First-principles data

r2SCAN+D3(BJ) run on Cu10Zn8InSn [I4/mmm] finished: unit cell volume (Z = 2) = 522.9 Å³
r2SCAN+D3(BJ)-ATM run on LuGe2TaO8 [I-4] finished: volume of the unit cell (Z = 2) = 248.0 Å³
r2SCAN+SOC run on Nb3Ru6In2Ga [Immm] finished: volume of the conventional unit cell (Z = 2) = 371.8 Å³
HSE06 run on Ba2TiPoO6 [R3m] finished: volume of the unit cell (hexagonal axes) = 447.3 Å³, number of formula units Z = 3
r2SCAN+U run on La2CuFeO6 [P21/c] finished: unit cell volume (20 atoms) = 236.8 Å³
PBEsol run on HfSnO4 [Cmmm] finished: unit cell volume = 147.7 Å³, number of atoms in the cell = 12
PBEsol run on Li2AlGaO4 [C2221] finished: cell volume (32 atoms) = 351.4 Å³, volume per atom = 10.98 Å³
LDA run on niobium phosphide (NbP) [I41md] finished: cell volume = 122.2 Å³, number of formula units Z = 4
r2SCAN run on MgCdGe2P3As [P1] finished: unit cell volume = 182.8 Å³, number of formula units Z = 1, volume per atom = 22.85 Å³
non-SCC DFTB (tight binding) run on silica (SiO2) [P6422] finished: unit cell volume (9 atoms) = 117.2 Å³, volume per atom = 13.02 Å³
r2SCAN+rVV10 run on C5H11NO2 [P21/c] finished: conventional cell volume = 615.6 Å³, number of formula units Z = 4, volume per atom = 8.100 Å³
PET-OMAD-S (machine-learned potential) run on Ga3P2Sb [P3m1] finished: cell volume V = 136.0 Å³, number of atoms in the cell = 6
PET-OMAD-S (machine-learned potential) run on InGaSeTe [P4/mmm] finished: cell volume = 99.94 Å³, number of atoms in the cell = 4, volume per atom = 24.98 Å³
PET-OMat-S (machine-learned potential) run on FeCo2Rh [Pnma] finished: volume of the conventional unit cell = 186.9 Å³, number of atoms in the cell = 16
r2SCAN run on Ta3Ga7Al2 [C2/m] finished: volume of the unit cell = 373.4 Å³, number of formula units Z = 2
r2SCAN run on La4Zn5P [P-3m1] finished: unit cell volume = 235.9 Å³, number of formula units Z = 1, volume per atom = 23.59 Å³
r2SCAN run on Ba2MgO2F2 [I4/mmm] finished: cell volume = 226.7 Å³, number of atoms in the cell = 14
r2SCAN run on SrCoCu2O4 [P4/mmm] (remark: doubtful: the cell isn't fully relaxed) finished: volume of the conventional unit cell = 105.5 Å³, number of formula units Z = 1
r2SCAN run on BVO (BiVO4) [P3121] finished: volume of the conventional unit cell (Z = 3) = 290.9 Å³, volume per atom = 16.16 Å³
r2SCAN run on TaNbRe2 [Fm-3m] finished: volume of the conventional unit cell = 259.4 Å³, number of atoms in the cell = 16, volume per atom = 16.21 Å³
LDA+SOC run on NaCl-type barium selenide finished: cell volume V = 273.0 Å³, number of formula units Z = 4
r2SCAN run on Cs2PbZnO4 [I-4] finished: volume of the conventional unit cell = 323.4 Å³, number of formula units Z = 2, volume per atom = 20.21 Å³
PBEsol run on dimanganese arsenide (Mn2As) [P4/nmm] finished: unit cell volume (Z = 2) = 78.57 Å³
PBEsol run on BaZnBiH [P3m1] finished: conventional cell volume = 94.39 Å³, number of formula units Z = 1